Compound  Space group  System  Functional  Remark  Result
SrAl3AmO7  Cmm2  -  DFT-r2SCAN  -  computed band gap 0.81 eV
Mn3GeN  I4/mcm  -  r²SCAN+SOC  -  mL(N) with spins along the c direction -0.003 μB; nitrogen orbital moment m_orb for S ∥ a 0.000 μB
MgCu4Bi  F-43m  -  DFT-r2SCAN  -  reflectance (λ = 450 nm) 58 %; reflectance (λ = 550 nm) 63 %; reflectance (λ = 633 nm) 64 %; reflectance (λ = 650 nm) 64 %
Zr3TaC2N2  R-3m  +2% biaxial strain in the (0001) plane, other dimensions held  PET-OMat-S (machine-learned potential)  -  ΔE vs. the undeformed cell 16.71 meV per atom; average in-plane stress (σxx + σyy)/2 (tensile > 0) 10.65 GPa
HfWS2Se2  P-3m1  -  DFT (LDA)  -  V/N 19.5 Å³/atom
RaPb2P2  P-3m1  -  DFT-HSE06  doubtful: it includes the strain energy of another functional's geometry  ΔEf -0.31 eV atom⁻¹
Ti4Ta2C3Sb3  C2/c  -  DFT-r2SCAN  -  plasma energy 3.57 eV; Fermi-surface rms average of vF 3.76 ×10⁵ m/s; ρ0λ product 16.0 ×10⁻¹⁶ Ω m²; ωp,min 3.19 eV; maximum Drude plasma frequency 3.78 eV; electrical resistivity times electron mean free path (ρ·λ) for transport along the best axis 14.3 ×10⁻¹⁶ Ω m²
MgHf2In5  Pbam  -  DFT-r2SCAN  -  Hf quadrupolar coupling constant CQ (absolute value) 85.0 MHz; highest zero-field quadrupole resonance frequency of the Hf nuclei 17.8 MHz